Calculated properties

Task: estimate the PBEsol result for Ti5Ga2 in Imma, No. 74.
Answer: ΔE_f -0.4 eV atom⁻¹

Task: estimate the PBEsol result for La4SnGe3 in Cm, No. 8.
Answer: frequency of the lowest Γ-point optical mode (negative values denote imaginary frequencies) 60.07 1/cm